| Compound | Symmetry | Case | Theory | Remark | Result |
|---|---|---|---|---|---|
| In4Sn3O12(001) deposited on SrCaSi(001) | - | - | r2SCAN+rVV10 | - | work of separation 2.21 J/m²; shortest distance across 2.19 Å |
| Se4Sr2Zr | Pbam | - | r2SCAN meta-GGA | - | r2SCAN gap without the coupling 1.20 eV |
| Zr3Ru2Rh | P4/mmm | - | r2SCAN meta-GGA | - | shear modulus 67.9 GPa; Young's modulus 182 GPa; Poisson ratio 0.34; density 9.20 g/cm³; hydrostatic bulk modulus 187 GPa; universal anisotropy index 0.16 |
| Na(C2H5O2N)(NO3) | Cc | - | r2SCAN meta-GGA | - | electrons per atom (filled shells, H 1s) 0.5; band centre from the valence band top (filled shells, H 1s) -6.28 eV |
| Ni2SbSn | P-6m2 | - | PBEsol+DMFT | - | largest lasting moment of a d shell in the paramagnet 0.058 μB; largest instantaneous moment of a d shell 0.963 μB; mass enhancement of the quasiparticles 1.234 |
| BiIrO4(001) slab | P2_1/c | terminated by O over Bi | r2SCAN meta-GGA | - | outer atoms move out from slab middle (O) -0.11 Å |
| As2O12SZr2 | Cc | - | r2SCAN meta-GGA | - | electronic permittivity 2.86; ionic permittivity 5.99; refractive index 1.69; birefringence 0.031; reflectance below the gap 0.066; electronic polarisability 25.7 Å³ per formula unit |
| Fe2(C2O4)(HPO4)2·2H2O | P-1 | - | r2SCAN+U+rVV10 | - | shear modulus 23.4 GPa; Young's modulus 59.6 GPa; Poisson ratio 0.27; density 2.70 g/cm³; hydrostatic bulk modulus 39.8 GPa; universal anisotropy index 2.9 |
| orthorhombic calcium hafnate | Pnma | - | r2SCAN meta-GGA | - | density 6.98 g/cm³; energy above competing phases -38 meV/atom; cohesive energy 7.05 eV/atom |
| Hf5BN4 | I4/m | at 1.5 GPa | HSE06 hybrid DFT | - | computed band gap 0.00 eV |
| In2Ni | Fm-3m | - | r2SCAN meta-GGA | - | states at the Fermi level 0.43 per eV per atom |
| VFe2Pd | P4/mmm | - | r2SCAN meta-GGA | - | absorption of a small sphere in water (400 to 700 nm) 8.8 μm²/μm³; absorption of a small sphere in water (700 to 1350 nm) 3.5 μm²/μm³ |
| BiS3Sc | R3c | calculated at 300 K | r2SCAN meta-GGA | - | frequency below which heat is carried in 100 nm grains (50%) 42 cm-1; frequency below which heat is carried in 100 nm grains (90%) 182 cm-1 |
| AlAs3Ga3N | Pm | +1% (001) biaxial strain, out-of-plane dimension fixed | DFT (PBEsol) | without LO-TO splitting | highest zone-center phonon 497 cm-1 |
| Ta on an AlAs(110) substrate | - | - | r2SCAN with HSE06 band edges | this method failed a lab check: a barrier's change between two contacts on one III–V crystal; this method failed a lab check: a barrier's change between two nitrides or other such compounds on Si or Ge | electron barrier 0.826 eV; hole barrier 1.17 eV |
| Co2Pd6Cu | Fmmm | - | r2SCAN meta-GGA | - | field gradient Vzz (Co) -2.95 ×10²¹ V/m²; field gradient's asymmetry (Co) 0.25; quadrupole coupling size (Co) 30.0 MHz; highest NQR line (Co) 6.38 MHz; field gradient Vzz (Cu) 1.11 ×10²¹ V/m²; field gradient's asymmetry (Cu) 0.74 |
| Ir3Sc2Zn | P-3m1 | - | r2SCAN meta-GGA | - | mean interband ε2 from 800 to 2500 nm 24 |
| HLiO5PV | P-1 | - | r2SCAN+U+rVV10 | - | density 3.26 g/cm³; energy above competing phases -17 meV/atom |
| CSi7(100) slab | I-42m | slab thickness = 5.2 Å | r2SCAN meta-GGA | - | surface electron affinity 4.23 eV |
| Ca3OSi | Imma | - | SevenNet-l3i5 (machine-learned potential) | - | formation energy -1.48 eV/atom |
| B3HfTa | Cmcm | - | r2SCAN meta-GGA | - | plasma frequency 4.27 eV; rms Fermi velocity 7.42 ×10⁵ m/s; resistivity times mean free path 21.5 ×10⁻¹⁶ Ω m²; lowest plasma frequency 3.92 eV; highest plasma frequency 4.74 eV; resistivity times mean free path along best axis 17.5 ×10⁻¹⁶ Ω m² |
| strontium hexafluorozirconate (SrZrF6) | Cmme | point defect V(F), Wyckoff 16o, x = 0.19, y = 0.13, z = 0.74, most favourable growth conditions for forming this defect | r2SCAN with HSE06 band edges | - | formation energy with Fermi level at valence band top (charge +1) -5.96 eV; formation energy with Fermi level at valence band top (charge 0) 0.35 eV; formation energy with Fermi level at valence band top (charge -1) 8.70 eV |
| BaCaOTe | P63mc | - | BEEF-vdW | - | formation energy -2.17 eV/atom |
| strontium zirconate (SrZrO3) | P2_1/c | - | r2SCAN meta-GGA | - | magnetic moment 0.00 μB/atom |
| Cr2Hf3In3 | Immm | - | SOGGA | not the ground state | magnetic moment 0.65 μB/atom |
| Fr2RbTaTe4 | I-42m | - | r2SCAN+rVV10 | - | field gradient Vzz (Fr) -24.5 ×10²¹ V/m²; field gradient's asymmetry (Fr) 0.33; field gradient Vzz (Rb) -5.86 ×10²¹ V/m²; field gradient's asymmetry (Rb) 0.00; quadrupole coupling size (Rb) 18.9 MHz; highest NQR line (Rb) 9.46 MHz |
| Ba3CaP2Cl2 | Cm | - | r2SCAN+rVV10 | - | shear modulus 17 GPa; Young's modulus 42 GPa |
| MnSe2Zr6 | P-62m | - | r2SCAN meta-GGA | - | computed band gap 0.00 eV |
| Cu2MgPd3 | - | (10-10) film, roughly 7 Å in thickness, a {211} face of the cubic parent, outermost copper substituted with gold | mBEEF | - | work function 5.01 eV |
| CaNbO6Sb | P-31c | calculated at 300 K | r2SCAN meta-GGA | - | cubic forces at classical thermal displacements percent of harmonic 14; four phonon percent of heat carrying phonons scattering 6; tunnelling percent of conductivity 6 |
| LiNbO3-type zinc metastannate | - | biaxially strained by +3% in the (11-20) plane | r2SCAN meta-GGA | - | energy relative to the unstrained cell 18.27 meV/atom; mean in-plane stress, positive in tension 8.328 GPa |
| Cd2Hg2Te5Zn | I-4m2 | - | r2SCAN+rVV10 | - | volume 33.3 Å³/atom |